DFT results

Compound; Symmetry; Functional; Result
K4S5Se; Cm; r2SCAN meta-GGA; "conventional cell volume 553.6 Å³; number of formula units Z 2; volume per atom 27.68 Å³"
ordered Hf0.5Ti0.5O2; P21; PET-OMat-S (machine-learned potential); volume of the unit cell (12 atoms) 129.8 Å³
Cl9Cs3Eu2; P-3m1; r²SCAN+rVV10; volume of the conventional unit cell (Z = 1) 454.7 Å³
ordered Rb0.5K0.5O; C2/c; SCAN+rVV10; "volume of the unit cell (16 atoms) 321.2 Å³; volume per atom 20.07 Å³"
V3Ru; Immm; GGA-PBEsol; "cell volume (8 atoms) 103.3 Å³; volume per atom 12.91 Å³"
BaCd2Sb2; P-3m1; PET-MAD-S 1.6 (machine-learned potential); "volume of the conventional unit cell 163.5 Å³; number of atoms in the cell 5; volume per atom 32.70 Å³"
F6NaNiRb2; I4/mmm; r²SCAN+U; "conventional cell volume 289.4 Å³; number of formula units Z 2"
AgNaO; I4/mmm; r2SCAN meta-GGA; unit cell volume (24 atoms) 408.7 Å³
ordered TiSi0.5Ge0.5; C2/m; r2SCAN meta-GGA; "unit cell volume 121.7 Å³; number of atoms in the cell 8; volume per atom 15.21 Å³"
AlO4W; C2/m; HSE06 hybrid DFT; conventional cell volume (24 atoms) 236.2 Å³
AlMg; R-3m; GGA-PBEsol; "conventional cell volume (hexagonal axes) 114.6 Å³; number of formula units Z 3"
F48P16PbPd3; I-4m2; r²SCAN+rVV10; "unit cell volume (Z = 2) 2429 Å³; volume per atom 17.86 Å³"
Mg2ZrCu4Ge; P4/mmm; r²SCAN+SOC; "volume of the unit cell 122.2 Å³; number of formula units Z 1"
Be2Cl2CsI4Li; P1; r²SCAN+rVV10; "unit cell volume 325.2 Å³; number of formula units Z 1; volume per atom 32.52 Å³"
AuGaO2; P4mm; rev-vdW-DF2; "unit cell volume 57.59 Å³; number of formula units Z 1"
CoNi7SiGe7; Cm; PET-OMat-S (machine-learned potential); cell volume V (Z = 2) 428.5 Å³
Sc3LiIn3Si2; P-62m; PET-OMAD-S (machine-learned potential); "volume of the unit cell 169.1 Å³; number of atoms in the cell 9"
Hf3N8Sc3Ti2; R-3m; GGA-PBEsol; volume of the unit cell (hexagonal axes, Z = 3) 519.5 Å³
CdS; R3m; GGA-PBEsol; unit cell volume (hexagonal axes, Z = 15) 741.2 Å³
AlInO3; R32; GGA-PBE; cell volume V (hexagonal axes, 30 atoms) 330.2 Å³
WCo4Al5; P4/mmm; GGA-PBEsol; "conventional cell volume 120.1 Å³; number of atoms in the cell 10"
C2Fr2Pd; P-3m1; r2SCAN meta-GGA; "unit cell volume 154.2 Å³; number of formula units Z 1; volume per atom 30.84 Å³"
β-O2Pb; P42/mnm; GGA-PBEsol; "cell volume 84.45 Å³; number of formula units Z 2; volume per atom 14.08 Å³"
Cl6FeRb2; Fm-3m; r²SCAN+U+rVV10; "unit-cell volume (Z = 4) 924.1 Å³; volume per atom 25.67 Å³"